Calculated properties

1. orthorhombic SrPb3Se4 in Cmmm, fixed SrPb3S4 cell: HSE06 computed E_gap 0.84 eV
2. tetragonal TaCuGe2 in P4/nmm: HSE06 computed E_gap 0.00 eV